First-principles data

When Zr2HfScN4 (P2/m) is calculated with r²SCAN, the elastic stiffness C46 is 27.3 GPa.
We ran HSE06 on the point defect Vac_Cl^0 in Cs2TeCl4Br2 (I4/mmm) (36-atom supercell) and found that its computed largest Eg near the Fermi energy is 1.628 eV, its computed occupied-unoccupied gap is 1.628 eV, its net spin magnetisation per cell is 1 μB and its maximum site-projected spin moment is 0.368 μB.
We ran r²SCAN on Sr2In3Sn3 (Pmmm) and found that its ΔHf is -0.39 eV atom⁻¹.
We ran HSE06 + SOC on electrons in the conduction band of Na2P2S6 (P21/m) and found that its thermopower S with 1e+18 carriers/cm³ at 300 K is -660 μV K⁻¹, its thermopower S with 1e+19 carriers/cm³ at 300 K is -462 μV K⁻¹, its thermopower S with 1e+20 carriers/cm³ at 300 K is -265 μV K⁻¹ and its thermopower S with 1e+21 carriers/cm³ at 300 K is -81 μV K⁻¹.
When BaSn0.75Ti0.25O3/KTaO3 on KNb0.75Sb0.25O3(001) is calculated with a dielectric-dependent hybrid + SOC (remark: this method failed a lab check: barrier for electrons), the Ec(KTaO3) - Ec(BaSn0.75Ti0.25O3) is -0.596 eV.
When SnGe2Si7 (Imm2) is calculated with r²SCAN, the unit cell dimension a is 3.944 Å, the b is 3.951 Å and the cell parameter along the c axis is 28.09 Å.
We ran r²SCAN on SnRu4Sc5 (P4/mmm) and found that its computed energy gap is 0.00 eV.
We ran r²SCAN on BaSrPtAu (P3m1) and found that its Sr quadrupolar coupling constant CQ (absolute value) is 50.5 MHz and its max. NQR freq. (Sr) is 8.41 MHz.